Simulation summary

| Crystal | Symmetry | Case | Theory | Remark | Result |
|---|---|---|---|---|---|
| ordered CdTe0.5S0.5 | R3m | hole transport | HSE06 + SOC | - | Seebeck coefficient (1e+18 cm⁻³ doping, 600 K) 501 μV K⁻¹; Seebeck coefficient (1e+19 cm⁻³ doping, 600 K) 311 μV K⁻¹; Seebeck coefficient (1e+20 cm⁻³ doping, 600 K) 136 μV K⁻¹; Seebeck coefficient (1e+21 cm⁻³ doping, 600 K) 38 μV K⁻¹ |
| BaB2O4 | R3c | holes | HSE06 + SOC | The holes are so heavy that they may hop rather than move in bands, which the calculation assumes | Seebeck coefficient (1e+18 cm⁻³ doping, 600 K) 761 μV K⁻¹; Seebeck coefficient (1e+19 cm⁻³ doping, 600 K) 562 μV K⁻¹; Seebeck coefficient (1e+20 cm⁻³ doping, 600 K) 363 μV K⁻¹; Seebeck coefficient (1e+21 cm⁻³ doping, 600 K) 160 μV K⁻¹ |
| apatite-type Ba10(PO4)6S | - | electron carriers | r2SCAN + SOC | - | Seebeck coefficient (1e+18 cm⁻³ doping, 600 K) -630 μV K⁻¹; Seebeck coefficient (1e+19 cm⁻³ doping, 600 K) -432 μV K⁻¹; Seebeck coefficient (1e+20 cm⁻³ doping, 600 K) -238 μV K⁻¹; Seebeck coefficient (1e+21 cm⁻³ doping, 600 K) -55 μV K⁻¹ |
| MgSi2B12 | Pnma | electron carriers | HSE06 + SOC | - | Seebeck coefficient (1e+18 cm⁻³ doping, 600 K) -604 μV K⁻¹; Seebeck coefficient (1e+19 cm⁻³ doping, 600 K) -407 μV K⁻¹; Seebeck coefficient (1e+20 cm⁻³ doping, 600 K) -216 μV K⁻¹; Seebeck coefficient (1e+21 cm⁻³ doping, 600 K) -75 μV K⁻¹ |
| Cd3O2Cl2 | P2_1/c | electron carriers | r2SCAN + SOC | - | Seebeck coefficient (1e+18 cm⁻³ doping, 600 K) -404 μV K⁻¹; Seebeck coefficient (1e+19 cm⁻³ doping, 600 K) -214 μV K⁻¹; Seebeck coefficient (1e+20 cm⁻³ doping, 600 K) -71 μV K⁻¹ |
| CsAuSe3 | C2/c | electron carriers | HSE06 + SOC | - | Seebeck coefficient (1e+18 cm⁻³ doping, 600 K) -501 μV K⁻¹; Seebeck coefficient (1e+19 cm⁻³ doping, 600 K) -310 μV K⁻¹; Seebeck coefficient (1e+20 cm⁻³ doping, 600 K) -162 μV K⁻¹; Seebeck coefficient (1e+21 cm⁻³ doping, 600 K) -88 μV K⁻¹ |
| TmAl3(BO3)4 | R32 | holes | r2SCAN + SOC | The holes are so heavy that they may hop rather than move in bands, which the calculation assumes | Seebeck coefficient (1e+18 cm⁻³ doping, 600 K) 913 μV K⁻¹; Seebeck coefficient (1e+19 cm⁻³ doping, 600 K) 715 μV K⁻¹; Seebeck coefficient (1e+20 cm⁻³ doping, 600 K) 517 μV K⁻¹; Seebeck coefficient (1e+21 cm⁻³ doping, 600 K) 323 μV K⁻¹ |
| ZnSe2O5 | Pbcn | electron carriers | HSE06 + SOC | - | Seebeck coefficient (1e+18 cm⁻³ doping, 600 K) -635 μV K⁻¹; Seebeck coefficient (1e+19 cm⁻³ doping, 600 K) -437 μV K⁻¹; Seebeck coefficient (1e+20 cm⁻³ doping, 600 K) -243 μV K⁻¹; Seebeck coefficient (1e+21 cm⁻³ doping, 600 K) -79 μV K⁻¹ |
| SrZrV2O8 | C2/m | electron carriers | r2SCAN + SOC | - | Seebeck coefficient (1e+18 cm⁻³ doping, 600 K) -633 μV K⁻¹; Seebeck coefficient (1e+19 cm⁻³ doping, 600 K) -436 μV K⁻¹; Seebeck coefficient (1e+20 cm⁻³ doping, 600 K) -242 μV K⁻¹; Seebeck coefficient (1e+21 cm⁻³ doping, 600 K) -72 μV K⁻¹ |
| Cs2NaAsO4 | P2_1/m | electron carriers | r2SCAN + SOC | - | Seebeck coefficient (1e+18 cm⁻³ doping, 600 K) -471 μV K⁻¹; Seebeck coefficient (1e+19 cm⁻³ doping, 600 K) -276 μV K⁻¹; Seebeck coefficient (1e+20 cm⁻³ doping, 600 K) -109 μV K⁻¹ |
| ordered Hf0.5Ti0.5O2 | Cmmm | electron carriers | HSE06 + SOC | - | Seebeck coefficient (1e+18 cm⁻³ doping, 600 K) -736 μV K⁻¹; Seebeck coefficient (1e+19 cm⁻³ doping, 600 K) -538 μV K⁻¹; Seebeck coefficient (1e+20 cm⁻³ doping, 600 K) -345 μV K⁻¹; Seebeck coefficient (1e+21 cm⁻³ doping, 600 K) -172 μV K⁻¹ |
| B1 LaP | - | electron carriers | r2SCAN + SOC | The undoped crystal's own electrons and holes change the coefficient by 10 μV/K or more up to 10¹⁹ per cm³ at 300 K, up to 10¹⁹ at 600 K and up to 10²⁰ at 900 K, and the second set's often at heavier doping and lower temperature too. Those values hang on the gap, and on giving electrons and holes the same relaxation time. r2SCAN usually makes a gap too narrow. HSE06 gives these bands a gap of 0.07 eV | Seebeck coefficient (1e+18 cm⁻³ doping, 600 K) -70 μV K⁻¹; Seebeck coefficient (1e+19 cm⁻³ doping, 600 K) -100 μV K⁻¹; Seebeck coefficient (1e+20 cm⁻³ doping, 600 K) -123 μV K⁻¹; Seebeck coefficient (1e+21 cm⁻³ doping, 600 K) -45 μV K⁻¹ |
| As2Se2S | C2/m | electron carriers | r2SCAN + SOC | The undoped crystal's own electrons and holes change the coefficient by 10 μV/K or more up to 10¹⁸ per cm³ at 900 K, and the second set's often at heavier doping and lower temperature too. Those values hang on the gap, and on giving electrons and holes the same relaxation time. r2SCAN usually makes a gap too narrow. HSE06 gives these bands a gap of 1.18 eV | Seebeck coefficient (1e+18 cm⁻³ doping, 600 K) -495 μV K⁻¹; Seebeck coefficient (1e+19 cm⁻³ doping, 600 K) -304 μV K⁻¹; Seebeck coefficient (1e+20 cm⁻³ doping, 600 K) -143 μV K⁻¹; Seebeck coefficient (1e+21 cm⁻³ doping, 600 K) -50 μV K⁻¹ |
| MgSnTeO6 | P321 | electrons | r2SCAN + SOC | - | Seebeck coefficient (1e+18 cm⁻³ doping, 600 K) -445 μV K⁻¹; Seebeck coefficient (1e+19 cm⁻³ doping, 600 K) -251 μV K⁻¹; Seebeck coefficient (1e+20 cm⁻³ doping, 600 K) -93 μV K⁻¹ |
| rock-salt BaO | Fm-3m | hole transport | r2SCAN + SOC | - | Seebeck coefficient (1e+18 cm⁻³ doping, 600 K) 764 μV K⁻¹; Seebeck coefficient (1e+19 cm⁻³ doping, 600 K) 566 μV K⁻¹; Seebeck coefficient (1e+20 cm⁻³ doping, 600 K) 369 μV K⁻¹; Seebeck coefficient (1e+21 cm⁻³ doping, 600 K) 188 μV K⁻¹ |
| K4CaU3O12 | Im-3m | hole transport | r2SCAN + SOC | - | Seebeck coefficient (1e+18 cm⁻³ doping, 600 K) 708 μV K⁻¹; Seebeck coefficient (1e+19 cm⁻³ doping, 600 K) 510 μV K⁻¹; Seebeck coefficient (1e+20 cm⁻³ doping, 600 K) 314 μV K⁻¹; Seebeck coefficient (1e+21 cm⁻³ doping, 600 K) 129 μV K⁻¹ |